DFT results

We ran r²SCAN with spin–orbit coupling on AgLaP4O12 in P2_1/c and found that its VB spin splitting is 0.00 meV, its spin-splitting parameter α of the valence band is 0.00 eV Å, its SOC-induced conduction-band spin splitting is 0.00 meV and its conduction-band spin-splitting coefficient α is 0.00 eV Å.
We ran r²SCAN with spin–orbit coupling on MgTl2KF5 in Immm and found that its VB spin splitting is 0.00 meV, its spin-splitting parameter α of the valence band is 0.00 eV Å, its SOC-induced conduction-band spin splitting is 0.00 meV and its conduction-band spin-splitting coefficient α is 0.00 eV Å.
When K4P21I in Cmcm is calculated with r²SCAN with spin–orbit coupling, the VB spin splitting is 0.00 meV, the spin-splitting parameter α of the valence band is 0.00 eV Å, the SOC-induced conduction-band spin splitting is 0.00 meV and the conduction-band spin-splitting coefficient α is 0.00 eV Å.
When C10H12N4OS in P-1 is calculated with r²SCAN with spin–orbit coupling, the VB spin splitting is 0.00 meV, the spin-splitting parameter α of the valence band is 0.00 eV Å, the SOC-induced conduction-band spin splitting is 0.00 meV and the conduction-band spin-splitting coefficient α is 0.00 eV Å.